{"compound": "TaNi4Ga", "space_group": "No. 216", "method": "PET-OMat-S (machine-learned potential)", "cell volume V [Å³]": 298.5, "number of atoms in the cell": 24, "volume per atom [Å³]": 12.44}
{"compound": "CdSnSTe", "space_group": "No. 25", "method": "TPSS", "cell volume (4 atoms) [Å³]": 113.8}
{"compound": "SrCo(PO4)2", "space_group": "No. 148", "method": "r²SCAN+U", "cell volume V (hexagonal axes, 36 atoms) [Å³]": 405.4, "volume per atom [Å³]": 11.26}
{"compound": "AgTlTe", "space_group": "No. 62", "method": "SevenNet-l3i5 (machine-learned potential)", "cell volume [Å³]": 351.7, "number of formula units Z": 4}
{"compound": "Ta6AlSn", "space_group": "Pm-3", "method": "MACE-MPA-0 (machine-learned potential)", "volume of the conventional unit cell [Å³]": 144.1, "number of formula units Z": 1}
{"compound": "MgZnTeSe", "space_group": "No. 160", "method": "r²SCAN+rVV10", "cell volume (hexagonal axes) [Å³]": 327.6, "number of formula units Z": 3}
{"compound": "Cu2MgHfO4", "space_group": "No. 164", "method": "MACE-MPA-0 (machine-learned potential)", "cell volume V [Å³]": 105.5, "number of formula units Z": 1}
{"compound": "Hg3Zn3Se5Te", "space_group": "No. 156", "method": "r²SCAN+rVV10", "unit cell volume [Å³]": 319.0, "number of formula units Z": 1}
{"compound": "F", "space_group": "No. 14", "method": "rev-vdW-DF2", "remark": "doubtful", "volume of the unit cell [Å³]": 60.91, "number of atoms in the cell": 4}
{"compound": "YAgTiS4", "space_group": "No. 74", "method": "PET-OMAD-S+D3(BJ) (machine-learned potential)", "cell volume (28 atoms) [Å³]": 572.3}
{"compound": "SnZrMoSe6", "space_group": "No. 156", "method": "rev-vdW-DF2", "unit cell volume [Å³]": 213.2, "number of atoms in the cell": 9, "volume per atom [Å³]": 23.69}
{"compound": "Cu2CdSnS2Te2", "space_group": "No. 42", "method": "BEEF-vdW", "volume of the unit cell [Å³]": 862.1, "number of formula units Z": 4, "volume per atom [Å³]": 26.94}
{"compound": "Li8Sn", "space_group": "No. 139", "method": "r2SCAN", "unit-cell volume (Z = 2) [Å³]": 350.5}
{"compound": "Ta4Co", "space_group": "No. 72", "method": "r2SCAN", "conventional cell volume [Å³]": 336.9, "number of atoms in the cell": 20, "volume per atom [Å³]": 16.85}
{"compound": "MoNi", "space_group": "No. 51", "method": "PBEsol", "conventional cell volume [Å³]": 50.76, "number of atoms in the cell": 4, "volume per atom [Å³]": 12.69}
{"compound": "YGaBr6", "space_group": "Fm-3m", "method": "LAK", "conventional cell volume (Z = 4) [Å³]": 1220, "volume per atom [Å³]": 38.11}
{"compound": "NbSnBi", "space_group": "No. 9", "method": "PET-OMat-S (machine-learned potential)", "volume of the unit cell (Z = 8) [Å³]": 574.2}
{"compound": "Ca2Hg2CTe", "space_group": "P-6", "method": "PBE", "unit-cell volume [Å³]": 442.4, "number of atoms in the cell": 18, "volume per atom [Å³]": 24.58}
{"compound": "PtNi2Ge4", "space_group": "No. 166", "method": "PBEsol", "unit cell volume (hexagonal axes, Z = 3) [Å³]": 318.0}
{"compound": "Pt3Ge5", "space_group": "No. 4", "method": "r2SCAN", "unit-cell volume (64 atoms) [Å³]": 1146, "volume per atom [Å³]": 17.90}
{"compound": "C4H4N2NiO10V4", "space_group": "No. 63", "method": "r²SCAN+rVV10", "unit cell volume [Å³]": 1099, "number of atoms in the cell": 100}
{"compound": "cubic Cs3Sb", "method": "r²SCAN+rVV10", "unit-cell volume (Z = 4) [Å³]": 749.6}
{"compound": "rhombohedral BiAlO3", "space_group": "R3c", "method": "r²SCAN0", "volume of the conventional unit cell (hexagonal axes) [Å³]": 329.7, "number of formula units Z": 6}
{"compound": "NaCdOF", "space_group": "P4/nmm", "method": "r2SCAN", "unit cell volume (8 atoms) [Å³]": 101.5, "volume per atom [Å³]": 12.69}
{"compound": "Cs2Lu4MgTe8", "space_group": "No. 51", "method": "r²SCAN+rVV10", "volume of the conventional unit cell [Å³]": 1023, "number of atoms in the cell": 30}
{"compound": "VSe5", "space_group": "No. 2", "method": "r²SCAN+rVV10", "cell volume V (12 atoms) [Å³]": 295.4}
{"compound": "As2Te5", "space_group": "No. 43", "method": "optPBE-vdW", "remark": "doubtful: it relaxed to a cell whose proportions differ from the given one's by over 8%", "unit-cell volume [Å³]": 2290, "number of formula units Z": 8, "volume per atom [Å³]": 40.89}
{"compound": "Zr6GaSb", "space_group": "No. 200", "method": "LDA", "volume of the unit cell [Å³]": 162.3, "number of formula units Z": 1, "volume per atom [Å³]": 20.29}
{"compound": "Ba2LiAuAs2", "space_group": "No. 187", "method": "r²SCAN+SOC", "cell volume V (6 atoms) [Å³]": 163.8}
{"compound": "LiZnAs", "space_group": "No. 166", "method": "rVV10", "volume of the unit cell (hexagonal axes) [Å³]": 370.5, "number of formula units Z": 6}
{"compound": "Ag2HgGeSOTe2", "space_group": "P1", "method": "PBEsol", "volume of the conventional unit cell (Z = 1) [Å³]": 184.8}
{"compound": "Sr2RuH6", "space_group": "No. 225", "method": "r²SCAN+D3(BJ)-ATM", "unit cell volume (36 atoms) [Å³]": 431.2}